monoclinic RbNaZnS2 (C2/c, #15) by r²SCAN+D3(BJ) → unit cell volume 496.0 Å³, number of formula units Z 4, volume per atom 24.80 Å³
tetragonal ordered Sn0.6Ge0.4 (P4/mbm, #127) by r²SCAN → unit cell volume (10 atoms) 239.8 Å³
YBiV2O8 (I-4m2) by PET-OMat-S (machine-learned potential) → volume of the conventional unit cell (24 atoms) 343.3 Å³, volume per atom 14.30 Å³
rhombohedral In2Al5P2As5 (R3m, #160) by PET-MAD-S 1.6 (machine-learned potential) → unit cell volume (hexagonal axes, 42 atoms) 994.9 Å³